formula  space group  case  method  remark  result
orthorhombic CaAl₂S₄ (calcium thioaluminate)  Pnma, orthorhombic  -  r2SCAN+U ΔSCF, scaled to measurement  -  estimated lowest 4f→5d absorption energy of Ce³⁺ 2.81 eV
tetragonal RhMn₄Zr₅  P4/mmm, tetragonal  -  r2SCAN  metallic, and in good metals electrons carry most of the heat  B/G 2.77; longitudinal elastic wave velocity (v_l) 4.42 km/s; transverse elastic wave velocity v_t 2.18 km/s; v_m 2.45 km/s; Debye temp. 275 K; glass limit of κ_lat 0.69 W/(m K)
rhombohedral RhCsTe₂  R3̄m, rhombohedral  -  r2SCAN+rVV10  -  distance to the convex hull 39 meV per atom; cohesive energy 3.63 eV per atom; volumetric mass density 6.71 g/cm³; formation enthalpy with spin-orbit coupling -0.716 eV per atom
monoclinic ULiGeO₅  C2/c, monoclinic  -  r2SCAN+U shifted to the HSE06 gap  -  refractive index in the long-wavelength limit 1.87; clamped-ion dielectric permittivity ε(∞) 3.50; index of refraction n for 589 nm light 1.91; long-wavelength birefringence 0.073; double refraction for 589 nm light 0.081; Abbe coefficient 35
Ba2Au2Sn3  Cmcm  -  r2SCAN  -  plasma energy ħω_p 3.06 eV; RMS Fermi velocity 5.45 ×10⁵ m/s; ρ_0λ product 30.1 ×10⁻¹⁶ Ω m²; lowest plasma frequency ω_p 2.57 eV; Drude plasma energy (maximum over directions) 3.67 eV; product of bulk resistivity and mean free path (ρ_0λ) along the optimal axis 20.1 ×10⁻¹⁶ Ω m²
tetragonal BeAg₂GeSe₄  I4̄, tetragonal  -  r2SCAN  -  BTE-calculated LTC along the a axis at 300 K using r2SCAN 0.87 W/(m K); lattice thermal cond. κ_latt ∥ b (T = 300 K, r2SCAN, Boltzmann eq.) 0.87 W/(m K); lattice thermal conductivity κ_L in the c direction at 300 K from the phonon BTE with the r2SCAN functional 0.65 W/(m K); Λ at κ_cum/κ_L = 0.5 (r2SCAN phonon BTE, 300 K) 11.6 nm; mean κ_lat at 300 K with no phonon–isotope scattering (r2SCAN phonon BTE) 0.80 W/(m K); four-phonon scattering fraction for heat-carrying modes at 300 K from the Boltzmann transport equation with r2SCAN 31.1 %
monoclinic ZrAgSi₂O₇  C2, monoclinic  -  r2SCAN  -  mean Ag spin moment together with the spin it induces in its surroundings 1 μB
orthorhombic Ni₄RhFe  Amm2, orthorhombic  -  PBEsol  -  a-axis lattice constant 4.073 Å; unit cell dimension b 7.546 Å; unit cell dimension c 4.357 Å; volumetric mass density 9.759 g/cm³; mean nearest-neighbour distance 2.485 Å; shortest Fe–neighbor distance in the first coordination shell 2.481 Å
CuAu2TaTe4  P-42m  carriers: holes  PBEsol, with the gap widened to HSE06's  -  electronic dielectric constant with a scissor shift to the HSE06 band gap 9.3; total (electronic + ionic) dielectric constant with the gap shifted to that of HSE06 10.1
orthorhombic FeP₂ (010) grown on trigonal HfS₂ (0001)  -  -  r2SCAN+rVV10  -  interfacial work of separation 0.290 J m-2; closest atomic contact across the interface 3.18 Å; interface dipole -0.140 eV
triclinic (C₆H₈N₂)(C₆Br₂F₄)  P1̄, triclinic  -  r2SCAN+rVV10  -  second-order elastic constant C24 5.7 GPa; second-order elastic constant C25 3.0 GPa; second-order elastic constant C26 -0.9 GPa; second-order elastic constant C34 8.1 GPa; second-order elastic constant C35 7.2 GPa; second-order elastic constant C36 4.7 GPa
fcc Cu (110) grown on rhombohedral Al₂O₃ (011̄2)  -  -  r2SCAN+rVV10  this method failed a lab check: work of separation  interfacial work of separation 1.28 J m-2